Computed values

With the study of a defect in HSE06 (with r²SCAN's lattice and size correction), we obtain for a Mg dopant on a Li site (MgLi) in LiAlGeSiN4 (I-4, #82) a defect's acceptor level by HSE06, above the valence-band top of 4.83 eV.